Cr3FeAl2 (#99) by r2SCAN => Weiss temperature θW -2120 K
Na3GdI2Br4 (#5) by r²SCAN+rVV10 => Weiss temperature θW -0.19 K